trigonal Sc2W (space group P-3, #147) / r2SCAN / volume of the unit cell (Z = 23) 1473 Å³
BaSrAu2Bi2 (space group P-3m1) / r²SCAN+rVV10 / unit-cell volume 183.9 Å³ / number of formula units Z 1 / volume per atom 30.65 Å³
AgCuS2 (space group I-42d) / r²SCAN+rVV10 / conventional cell volume 310.6 Å³ / number of atoms in the cell 16
WTc2H (space group Immm) / vdW-DF-cx / volume of the conventional unit cell 92.08 Å³ / number of formula units Z 2
tetragonal Zr5TaAu2 (space group P-4m2, #115) / r2SCAN / volume of the unit cell (8 atoms) 161.9 Å³ / volume per atom 20.24 Å³
hexagonal HfCoB (space group P-62m, #189) / MACE-MPA-0 (machine-learned potential) / unit cell volume 105.7 Å³ / number of formula units Z 3
monoclinic AgHg2TlSe2S2 (space group Cm, #8) / optB88-vdW / volume of the unit cell 451.9 Å³ / number of atoms in the cell 16
LuAlS3 (space group P-3m1) / r²SCAN+rVV10 / unit cell volume (10 atoms) 227.7 Å³